According to DFT (PBEsol), MoBr3 [Pmmn] has a spin contribution to the Mo magnetic moment of 1.45 Bohr magnetons.